Y₆MgRu₂ (Immm) by DFT (r2SCAN) → single-crystal elastic constant C44 29.4 GPa, single-crystal elastic constant C55 24.5 GPa, single-crystal elastic constant C66 29.9 GPa
Ag₂Cu₂TeO₆ (C2/m) by DFT (r2SCAN) → single-crystal elastic constant C11 112 GPa, single-crystal elastic constant C12 51.0 GPa, single-crystal elastic constant C13 9.7 GPa, single-crystal elastic constant C22 220 GPa, single-crystal elastic constant C23 22.8 GPa, single-crystal elastic constant C33 163 GPa
Zr4SiTe2 (I4/mcm) by DFT (r2SCAN) → single-crystal elastic constant C11 140 GPa, single-crystal elastic constant C12 54.9 GPa, single-crystal elastic constant C13 49.6 GPa, single-crystal elastic constant C33 193 GPa, single-crystal elastic constant C44 44.9 GPa, single-crystal elastic constant C66 58.6 GPa
Mg4Pt7Si6 (Im-3m) by DFT (r2SCAN) → single-crystal elastic constant C11 275 GPa, single-crystal elastic constant C12 104 GPa, single-crystal elastic constant C44 88.0 GPa
alpha-PbBiVO₅ by DFT (r2SCAN) → single-crystal elastic constant C11 32.4 GPa, single-crystal elastic constant C12 19.5 GPa, single-crystal elastic constant C13 17.0 GPa, single-crystal elastic constant C22 89.3 GPa, single-crystal elastic constant C23 10.5 GPa, single-crystal elastic constant C33 90.7 GPa
PdTeSe4 (C2/m) by r²SCAN+rVV10 → single-crystal elastic constant C44 34.6 GPa, single-crystal elastic constant C55 20.9 GPa, single-crystal elastic constant C66 16.2 GPa, single-crystal elastic constant C15 -0.9 GPa, single-crystal elastic constant C25 13.6 GPa, single-crystal elastic constant C35 16.2 GPa
La₄CuSi₃ (Pmm2) by DFT (r2SCAN) → single-crystal elastic constant C11 110 GPa, single-crystal elastic constant C12 38.7 GPa, single-crystal elastic constant C13 32.1 GPa, single-crystal elastic constant C22 101 GPa, single-crystal elastic constant C23 47.6 GPa, single-crystal elastic constant C33 89.7 GPa
Y₈PtSb₃Te₄ (R3̄m) by r²SCAN+rVV10 → single-crystal elastic constant C11 111 GPa, single-crystal elastic constant C12 34.1 GPa, single-crystal elastic constant C13 45.4 GPa, single-crystal elastic constant C33 96.6 GPa, single-crystal elastic constant C44 50.2 GPa, single-crystal elastic constant C14 -17.4 GPa
Nb₃S₅ (P1) by DFT (r2SCAN) → single-crystal elastic constant C44 61.5 GPa, single-crystal elastic constant C55 68.9 GPa, single-crystal elastic constant C66 56.2 GPa, single-crystal elastic constant C14 8.1 GPa, single-crystal elastic constant C15 -0.5 GPa, single-crystal elastic constant C16 2.6 GPa
Ni3CuAl4 (P4/mmm) by DFT (r2SCAN) → single-crystal elastic constant C11 220 GPa, single-crystal elastic constant C12 141 GPa, single-crystal elastic constant C13 141 GPa, single-crystal elastic constant C33 211 GPa, single-crystal elastic constant C44 129 GPa, single-crystal elastic constant C66 130 GPa
Y2MgMnO6 (P21/c) by r²SCAN+U → single-crystal elastic constant C44 127 GPa, single-crystal elastic constant C55 101 GPa, single-crystal elastic constant C66 103 GPa, single-crystal elastic constant C15 0.9 GPa, single-crystal elastic constant C25 -5.7 GPa, single-crystal elastic constant C35 7.8 GPa
C₉H₆N₆ (P1̄) by r²SCAN+rVV10 → single-crystal elastic constant C44 11.3 GPa, single-crystal elastic constant C55 6.3 GPa, single-crystal elastic constant C66 9.6 GPa, single-crystal elastic constant C14 -1.2 GPa, single-crystal elastic constant C15 0.5 GPa, single-crystal elastic constant C16 -2.6 GPa
Pd₄Pt₃Zn₂ (C2/m) by DFT (r2SCAN) → single-crystal elastic constant C46 0.1 GPa
La6Sb5S (C2/m) by r²SCAN+rVV10 → single-crystal elastic constant C11 105 GPa, single-crystal elastic constant C12 31.7 GPa, single-crystal elastic constant C13 45.2 GPa, single-crystal elastic constant C22 105 GPa, single-crystal elastic constant C23 45.3 GPa, single-crystal elastic constant C33 91.0 GPa
Ca₃Co₂O₇ (Cc) by r²SCAN+U → single-crystal elastic constant C11 243 GPa, single-crystal elastic constant C12 134 GPa, single-crystal elastic constant C13 103 GPa, single-crystal elastic constant C22 189 GPa, single-crystal elastic constant C23 90.5 GPa, single-crystal elastic constant C33 166 GPa
Cu₆MgO₈ (Fm3̄m) by DFT (r2SCAN) → single-crystal elastic constant C11 206 GPa, single-crystal elastic constant C12 120 GPa, single-crystal elastic constant C44 37.3 GPa
ZrAg₉ (C2/m) by DFT (r2SCAN) → single-crystal elastic constant C11 154 GPa, single-crystal elastic constant C12 102 GPa, single-crystal elastic constant C13 73.8 GPa, single-crystal elastic constant C22 132 GPa, single-crystal elastic constant C23 95.5 GPa, single-crystal elastic constant C33 148 GPa
Mo₂RhPd (P4/mmm) by DFT (r2SCAN) → single-crystal elastic constant C11 543 GPa, single-crystal elastic constant C12 73.2 GPa, single-crystal elastic constant C13 189 GPa, single-crystal elastic constant C33 411 GPa, single-crystal elastic constant C44 160 GPa, single-crystal elastic constant C66 57.4 GPa
TiNbPd₄ (Pmmm) by DFT (r2SCAN) → single-crystal elastic constant C44 102 GPa, single-crystal elastic constant C55 51.9 GPa, single-crystal elastic constant C66 111 GPa
Cu₃(SeO₃)₂F₂ (C2/m) by r²SCAN+rVV10 (remark: elastically unstable) → single-crystal elastic constant C44 4.0 GPa, single-crystal elastic constant C55 37.5 GPa, single-crystal elastic constant C66 -8.0 GPa, single-crystal elastic constant C15 -14.1 GPa, single-crystal elastic constant C25 -2.5 GPa, single-crystal elastic constant C35 -10.5 GPa
BaSr₅O₆ (C2/m) by DFT (r2SCAN) → single-crystal elastic constant C44 57.0 GPa, single-crystal elastic constant C55 57.5 GPa, single-crystal elastic constant C66 53.3 GPa, single-crystal elastic constant C15 -5.0 GPa, single-crystal elastic constant C25 4.6 GPa, single-crystal elastic constant C35 -0.4 GPa
InGa3O6 (P-1) by DFT (r2SCAN) → single-crystal elastic constant C44 53.6 GPa, single-crystal elastic constant C55 58.4 GPa, single-crystal elastic constant C66 81.4 GPa, single-crystal elastic constant C14 -8.7 GPa, single-crystal elastic constant C15 -0.1 GPa, single-crystal elastic constant C16 1.7 GPa
TcBr₂ (C2/m) by r²SCAN+rVV10 → single-crystal elastic constant C11 25.1 GPa, single-crystal elastic constant C12 17.3 GPa, single-crystal elastic constant C13 8.8 GPa, single-crystal elastic constant C22 110 GPa, single-crystal elastic constant C23 10.1 GPa, single-crystal elastic constant C33 25.2 GPa
FeNbF₆ (P1̄) by r²SCAN+U → single-crystal elastic constant C45 -4.8 GPa, single-crystal elastic constant C46 -2.4 GPa, single-crystal elastic constant C56 -12.9 GPa